DFT results

According to AM05, trigonal IrCuAl (P3m1, #156) has a formation energy of -0.20 eV per atom.
According to HSE06, triclinic LiMoO₂ (P1̄, #2) has a formation energy of -1.97 eV per atom.
According to SevenNet-l3i5+D3(BJ) (machine-learned potential), monoclinic HfSiO₄ (P2, #3) has a formation energy of -3.04 eV per atom. In experiments on HfSiO4 (hafnon (zircon structure), I41/amd), the formation enthalpy is -2050.6 kJ/mol, or -3.5422 eV/atom (298 K, drop solution calorimetry).
At the r2SCAN level, cubic Sc₄H₇ (P4̄3m, #215) shows a formation energy of -0.70 eV per atom.
According to r²SCAN+rVV10, tetragonal LaPS₄ (I4₁/acd, #142) has a formation energy of -1.33 eV per atom.
At the r2SCAN level, rhombohedral Nb₂O₃ (R3̄, #148) shows a formation energy of -2.59 eV per atom.
At the r2SCAN level, cubic Sc₄Co₇Ge₆ (Im3̄m, #229) shows a formation energy of -0.54 eV per atom.
According to r2SCAN, LiPt3Sn2 (P-3m1) has a formation energy of -0.58 eV per atom.
At the PBE level, Mg4AgAu3 (Im-3m) shows a formation energy of -0.53 eV per atom.
At the PBE level, orthorhombic K₂TiO₃ (Cmcm, #63) shows a formation energy of -2.43 eV per atom. In the lab, K2TiO3 (Cmcm) shows a formation enthalpy of -1610 kJ/mol.
According to r2SCAN, rhombohedral Lu₂ON (R3̄m, #166) has a formation energy of -2.58 eV per atom.
At the r²SCAN+U level, Ba2MnSiO6 (C2/c) shows a formation energy of -2.86 eV per atom.
At the r²SCAN+rVV10 level, Cs3BN2 (Immm) shows a formation energy of -0.56 eV per atom.
According to HSE06, tetragonal CuBe₂AlSe₄ (I4̄, #82) has a formation energy of -0.86 eV per atom.
According to r2SCAN, monoclinic YSbO₄ (P2/c, #13) has a formation energy of -2.60 eV per atom.
At the r²SCANh level, triclinic CsAs₃O₄Cl₂ (P1, #1) shows a formation energy of -1.40 eV per atom.